Calculated properties

| crystal | symmetry | case | functional | binding energy of the lowest singlet exciton by the Bethe-Salpeter equation [eV] | height of the lowest singlet exciton above the lowest triplet [meV] |
|---|---|---|---|---|---|
| rhombohedral Ca₇Ti₆Nb₂O₂₄ | R32 | gap: G0W0 | the Bethe-Salpeter equation (on r2SCAN's bands) | 0.447 | 49.3 |